Simulation summary

When monoclinic FeMnO8P2 [P21/m] is calculated with r²SCAN+U, the hull distance is 10 meV/atom and the theoretical density is 3.65 g/cm³.
When glassy As0.17Sb0.5Se0.24S0.09 is calculated with r²SCAN+rVV10 (remark: a learned potential made the glass; this method failed its lab check; its conductivities tend to be low), the 100 K thermal conductivity by the Allen-Feldman (AF) method is 0.155 W/mK, the 150 K thermal conductivity by the Allen-Feldman (AF) method is 0.163 W/mK, the 200 K thermal conductivity by the Allen-Feldman (AF) method is 0.167 W/mK, the 250 K thermal conductivity by the Allen-Feldman (AF) method is 0.168 W/mK, the 400 K thermal conductivity by the Allen-Feldman (AF) method is 0.170 W/mK and the 500 K thermal conductivity by the Allen-Feldman (AF) method is 0.170 W/mK.
When tetragonal cuprous selenide [P4212] is calculated with r²SCAN, the PDOS(E_F) of copper 3d orbitals per eV per atom of Cu is 0.009 and the PDOS(E_F) of selenium 4p orbitals per eV per atom of Se is 0.013.
When tetragonal CoIn4Mn3 [P4/mmm] is calculated with PBEsol+DMFT, the maximum PM-phase persistent d-shell moment is 3.228 Bohr magnetons and the largest instantaneous d-shell magnetic moment is 3.433 Bohr magnetons.
We ran PET-OMAD-S+D3(BJ) (machine-learned potential) on trigonal Hf2SSe5Sn [P3m1] (under uniaxial strain of +1.6% in the [11-20] direction) and found that its mean atomic volume is 22.9 Å³/atom.
We ran r²SCAN+rVV10 on CaY3Te4 [Cmmm] and found that its abs. cross section per particle volume (small sphere in water, 400–700 nm) is 15 μm²/μm³ and its abs. cross section per particle volume (small sphere in water, 700–1350 nm) is 27 μm²/μm³.
We ran MACE-MPA-0 (machine-learned potential) on cubic CuGaRhTi [F-43m] and found that its incompressibility is 158 GPa.
We ran r²SCAN+rVV10 on rhombohedral HfK3S8Tb3 [R-3m] (remark: 4f levels left out) and found that its hull distance is 5 meV/atom, its theoretical density is 4.29 g/cm³ and its E_form (SOC) is -2.115 eV per atom.
We ran r²SCAN on cubic AlMgPd2 [Fm-3m] and found that its ε_1 at 633 nm is -8.6 and its ε_2 at 633 nm is 3.4.
We ran r²SCAN on monoclinic Bi2CuNbO6 [P21/c] and found that its E_f is -1.69 eV per atom.
We ran optB88-vdW on the point defect Cu(Rh) (site 2 of 3) in orthorhombic AgAs3La2Rh4 [C222] (1 out of 12) and found that its near-Fermi-level density of states (DOS, window half-width ≈ 0.4 eV) is 0.569 states/eV per atom.
When SrPtGaGe2 [I-4m2] is calculated with r²SCAN, the interband ε_2 at 0.5 eV is 56, the interband ε_2 at 0.75 eV is 42, the interband ε_2 at 1 eV is 25, the interband ε_2 at 1.25 eV is 20, the interband ε_2 at 1.5 eV is 25 and the interband ε_2 at 2 eV is 21.